First-principles data

Crystal & Symmetry & System & Functional & Result \\
\hline
LaYPtAu & Amm2 & - & r2SCAN & 44 component of the elastic stiffness tensor in Voigt notation 18.1 GPa; 55 component of the elastic stiffness tensor in Voigt notation 33.9 GPa; 66 component of the elastic stiffness tensor in Voigt notation 32.8 GPa \\
PrBa$_2$SbO$_6$ & Fm$\bar{3}$m & hole-type charge carriers & r²SCAN+SOC & S (900 K, doping 1e+18 cm⁻³) 863 uV/K; S (900 K, doping 1e+19 cm⁻³) 665 uV/K; S (900 K, doping 1e+20 cm⁻³) 467 uV/K; S (900 K, doping 1e+21 cm⁻³) 268 uV/K \\
C2H8N10O2 & P21/c & - & r²SCAN+rVV10 shifted to the HSE06 gap & direct absorption onset at α = 1 μm⁻¹ 4.58 eV; calculated onset energy in excess of the band gap E$_g$ 0.29 eV; direct absorption onset at α = 10 μm⁻¹ 4.58 eV; optical absorption coefficient for vertical transitions at a wavelength of 589 nm 0.00 per μm; ideal solar cell efficiency η (thickness L = 0.5 μm, direct absorption) 0.0 % \\
Sn$_5$Ga$_2$Ca$_5$ & C2/m & - & r2SCAN & free-carrier plasma energy without interband screening 3.12 eV; minimum unscreened plasma energy over polarizations 2.41 eV; lowest plasmon energy 12.72 eV; plasmonic quality factor −ε$_1$/ε$_2$ at 633 nm 0.03; solar absorptance α$_s$ (opaque) 42 %; daylight transmittance of a 10 nm film 26 % \\
tetragonal spinel Rh$_2$CuO$_4$ & - & - & r2SCAN & B/G 3.68; longitudinal sound velocity 5.74 km/s; transverse sound velocity 2.56 km/s; Debye-averaged speed of sound 2.89 km/s; Debye temperature 388 K; amorphous limit of the lattice thermal conductivity 1.2 W/m-K \\
Zn$_2$Pd$_9$Y & P4/mmm & - & r2SCAN & intraband plasma frequency 3.86 eV; r.m.s. Fermi speed 3.10 ×10⁵ m/s; product of resistivity and mean free path 12.5 ×10⁻¹⁶ Ω m²; minimum plasma energy ħω_p 3.28 eV; maximum plasma frequency 4.12 eV; ρ$_{0λ}$ along the best axis 11.2 ×10⁻¹⁶ Ω m² \\
CuCaO$_2$ & Cmcm & - & r2SCAN & minimum copper–oxygen bond distance d$_{min}$ 1.90 Å; minimum calcium–oxygen bond distance d$_{min}$ 2.29 Å \\
NiIrZn2 & P4/mmm & - & r2SCAN & density of states at the Fermi energy 0.30 per eV per atom \\
InHf4S8 & R-3m & - & r²SCAN+rVV10 & lightness (L*) 57; redness (a*) 2; b* -13; CIELAB chroma C* 13 \\
double perovskite BiLuSr$_2$O$_6$ & - & - & r2SCAN & energy separation between the two highest valence bands 0.00 eV \\
SnGeSe2 & P21/m & - & r²SCAN+rVV10 & 4p orbital population per Se atom (occupied states) 4.4; selenium 4p band centre (filled states only, Fermi level at zero) -3.79 eV \\
BiNb3(PO4)6 & R3 & - & r2SCAN & ordinary refractive index 1.859; refractive index for light polarized along the c axis 1.823 \\
orthorhombic lithium aluminum selenide & Pna2$_1$ & - & r2SCAN & NLO coefficient d$_{powder}$ 3.45 pm/V; largest second-harmonic generation d coefficient for all-parallel polarisations 5.58 pm/V; Miller's delta 0.077 pm/V \\
Tl$_3$TeCl$_7$ & Cm & - & HSE06 & calculated smallest valence-to-conduction band separation at the same k-point 2.97 eV; calculated band gap including spin-orbit coupling 2.84 eV; calculated min. direct gap (incl. SOC) 2.85 eV \\
Ga$_2$Ir$_3$Ac & P6/mmm & - & r2SCAN & heat of formation -0.7 eV atom⁻¹ \\
LiZnPO$_4$·H$_2$O & Pna2$_1$ & - & r2SCAN & NLO coefficient d$_{powder}$ 0.45 pm/V; largest second-harmonic generation d coefficient for all-parallel polarisations 0.97 pm/V; Miller's delta 0.144 pm/V \\